Simulation summary

* a-GeSbSe (atomic ratio Ge:Sb:Se = 5:39:56): r2SCAN+rVV10 (remark: a learned potential made the glass; this method failed its lab check; its conductivities tend to be low) Allen-Feldman thermal conductivity (600 K) 0.167 W/(m K)
* a-GeSbPTe (atomic ratio Ge:Sb:P:Te = 23:28:14:35): r2SCAN+rVV10 (remark: a learned potential made the glass; this method failed its lab check; its conductivities tend to be low) Allen-Feldman thermal conductivity (100 K) 0.153 W/(m K), Allen-Feldman thermal conductivity (150 K) 0.160 W/(m K), Allen-Feldman thermal conductivity (200 K) 0.162 W/(m K), Allen-Feldman thermal conductivity (250 K) 0.164 W/(m K), Allen-Feldman thermal conductivity (400 K) 0.165 W/(m K), Allen-Feldman thermal conductivity (500 K) 0.166 W/(m K)
* a-Hf–La–Zr–O (16.4 at.% Hf, 13.9 at.% La, 5.3 at.% Zr and 64.3 at.% O): r2SCAN+rVV10 (remark: a learned potential made the glass; this method failed its lab check; its conductivities tend to be low) Allen-Feldman thermal conductivity (600 K) 0.889 W/(m K)
* a-Si–Te–O (3.3 at.% Si, 30 at.% Te and 66.7 at.% O): r2SCAN+rVV10 (remark: a learned potential made the glass; this method failed its lab check; its conductivities tend to be low) Allen-Feldman thermal conductivity (600 K) 0.603 W/(m K)
* a-In–Zn–O (24.6 at.% In, 19.3 at.% Zn and 56.1 at.% O): r2SCAN+rVV10 (remark: a learned potential made the glass; this method failed its lab check; its conductivities tend to be low) Allen-Feldman thermal conductivity (600 K) 0.872 W/(m K)
* amorphous Al54La46 oxynitride with 14% N: r2SCAN+rVV10 (remark: a learned potential made the glass; this method failed its lab check; its conductivities tend to be low) Allen-Feldman thermal conductivity (600 K) 0.908 W/(m K)
* a-SiS (atomic ratio Si:S = 24:76): r2SCAN+rVV10 (remark: a learned potential made the glass; this method failed its lab check; its conductivities tend to be low) Allen-Feldman thermal conductivity (100 K) 0.150 W/(m K), Allen-Feldman thermal conductivity (150 K) 0.171 W/(m K), Allen-Feldman thermal conductivity (200 K) 0.185 W/(m K), Allen-Feldman thermal conductivity (250 K) 0.194 W/(m K), Allen-Feldman thermal conductivity (400 K) 0.207 W/(m K), Allen-Feldman thermal conductivity (500 K) 0.211 W/(m K)
* a-Hf–Si–Ti–Zr–O (18 at.% Hf, 8 at.% Si, 3.7 at.% Ti, 3.7 at.% Zr and 66.7 at.% O): r2SCAN+rVV10 (remark: a learned potential made the glass; this method failed its lab check; its conductivities tend to be low) Allen-Feldman thermal conductivity (100 K) 0.362 W/(m K), Allen-Feldman thermal conductivity (150 K) 0.507 W/(m K), Allen-Feldman thermal conductivity (200 K) 0.616 W/(m K), Allen-Feldman thermal conductivity (250 K) 0.697 W/(m K), Allen-Feldman thermal conductivity (400 K) 0.834 W/(m K), Allen-Feldman thermal conductivity (500 K) 0.878 W/(m K)